{"formula": "KNaS", "sg": "P4/nmm", "xc": "r2SCAN", "theoretical least direct gap [eV]": 3.14}